DFT results

rhombohedral NbO6Pu [R-3, rhombohedral] by HSE06 hybrid DFT -> calculated electronic band gap 2.29 eV
orthorhombic Al6Mn6Y [Imm2, orthorhombic] by r2SCAN meta-GGA -> magnetization M 0.00 μB/atom
orthorhombic Ba2Fe6O11 [Pnnm, orthorhombic] by HSE06 hybrid DFT -> max abs(m) in Fe atomic spheres 4.04 μB, max abs(m) in O atomic spheres 0.14 μB
hexagonal CN5Ta6 [P-6m2, hexagonal] by HSE06 hybrid DFT -> near-Fermi-level density of states (DOS, window half-width ≈ 0.4 eV) 0.183 states/eV per atom
tetragonal Al2AuRu [P4/mmm, tetragonal] by r2SCAN meta-GGA -> average partial charge on ruthenium by Bader partitioning -2.27 e, average partial charge on gold by Bader partitioning -1.76 e, average partial charge on aluminum by Bader partitioning 2.02 e
MgPd(111) [Pm-3m] on a Sr3P4(010) [Fdd2] substrate by r2SCAN+rVV10 with HSE06 band edges (remark: this method failed a lab check: a barrier's change between two metals on one substrate) -> barrier height Φ_Bn 0.61 eV, barrier height Φ_Bp 0.89 eV
CuC5O2N2H3Br [Pmc21] by r2SCAN+rVV10 -> distance between the nearest carbon and hydrogen atoms 1.07 Å, distance between the nearest carbon and oxygen atoms 1.26 Å, distance between the nearest carbon and nitrogen atoms 1.33 Å, distance between the nearest copper and nitrogen atoms 2.10 Å, distance between the nearest copper and bromine atoms 2.58 Å
half-Heusler BiPdY by r2SCAN meta-GGA -> root-mean-square displacement of Y along one axis at 0 K 0.039 Å, root-mean-square displacement of Pd along one axis at 0 K 0.040 Å, root-mean-square displacement of Bi along one axis at 0 K 0.031 Å
orthorhombic Hf2NPt [Cmcm, orthorhombic] by r2SCAN meta-GGA -> intraband plasma frequency 4.15 eV, root-mean-square Fermi velocity 4.04 ×10⁵ m/s, ρλ 12.5 ×10⁻¹⁶ Ω m², plasma frequency along the direction where it is lowest 3.00 eV, max. plasma freq. 5.04 eV, product of bulk resistivity and mean free path (ρ_0λ) along the optimal axis 9.66 ×10⁻¹⁶ Ω m²
monoclinic ordered Sr1.5Ca0.5Ni [C2/m, monoclinic] by r2SCAN+rVV10 -> D(E_F) 0.54 per eV per atom
tetragonal Mn3Si [I4/mmm, tetragonal], (100) slab by r2SCAN meta-GGA -> E_vac − E_F 4.63 eV
triclinic CuC3NH4I [P-1, triclinic] by r2SCAN and r2SCAN+rVV10 -> total (electronic + ionic) dielectric constant 5.0
Mn2Fe3Rh3 [P-4m2] by r2SCAN meta-GGA -> atomic volume 13.4 Å3/atom
Ti7Bi3 [C2/m] by r2SCAN meta-GGA -> 3d orbital population per Ti atom (occupied states) 3.0, band center ε_3d − E_F of occupied Ti states -1.33 eV, 6s orbital population per Bi atom (occupied states) 1.6, band center ε_6s − E_F of occupied Bi states -12.01 eV, 6p orbital population per Bi atom (occupied states) 3.8, band center ε_6p − E_F of occupied Bi states -3.88 eV
tetragonal Cr2GaO6 [P42/mnm, tetragonal] by r2SCAN meta-GGA -> magnetic Curie temperature 474 K, magnetic transition temperature (MFA) 669 K, Θ_CW 669 K, magnon bandwidth W 414 meV
Mg2Pd2Zn15 [R-3m] by r2SCAN meta-GGA -> 400–700 nm absorption cross section per volume of a sphere in water in the small-particle limit 10 μm²/μm³, 700–1350 nm absorption cross section per volume of a sphere in water in the small-particle limit 2.4 μm²/μm³
tetragonal PPt5Tl [P4/mmm, tetragonal] by r2SCAN meta-GGA -> maximum ρλ over the transport axes 30.8 ×10⁻¹⁶ Ω m²
monoclinic CaMg5Se6 [C2/m, monoclinic] by r2SCAN meta-GGA -> electron Fröhlich coupling constant 1.40, conduction-band polaron binding energy 52 meV, electron polaron effective mass 0.47 m_0, α_h 2.19, h⁺ polaron binding energy 82 meV
tetragonal Ir2RhTa [P4/mmm, tetragonal] by r2SCAN meta-GGA -> 5d orbital population per Ta atom (occupied states) 3.8, band center ε_5d − E_F of occupied Ta states -3.74 eV, 4d orbital population per Rh atom (occupied states) 8.2, band center ε_4d − E_F of occupied Rh states -3.30 eV, 5d orbital population per Ir atom (occupied states) 7.9, band center ε_5d − E_F of occupied Ir states -3.55 eV
TiVO3 [P1] by r2SCAN+U shifted to the HSE06 gap -> refractive index extrapolated to infinite wavelength 3.07, high-frequency dielectric constant 9.41, n at 589 nm 2.64, static electronic birefringence 0.136, birefringence at 589 nm 0.062, direct optical absorption onset E_onset at 1 μm⁻¹ 1.18 eV
tetragonal Al5Fe4Pd [P4/mmm, tetragonal] by r2SCAN meta-GGA -> 3d orbital population per Fe atom (occupied states) 7.0, band center ε_3d − E_F of occupied Fe states -2.23 eV, 4d orbital population per Pd atom (occupied states) 9.4, band center ε_4d − E_F of occupied Pd states -4.13 eV, 3p orbital population per Al atom (occupied states) 2.3, band center ε_3p − E_F of occupied Al states -4.14 eV
orthorhombic KNaPo [Pnma, orthorhombic] by r2SCAN+rVV10 -> distance between the nearest sodium and polonium atoms 3.18 Å, distance between the nearest potassium and polonium atoms 3.60 Å
tetragonal ordered Sr0.25Ca0.75Ag [P4/mmm, tetragonal] by r2SCAN meta-GGA -> D(E_F) 0.78 per eV per atom
rhombohedral F6NiRh [R-3, rhombohedral], constrained to the GeRhF6 lattice by r2SCAN meta-GGA -> magnetization M 0.38 μB/atom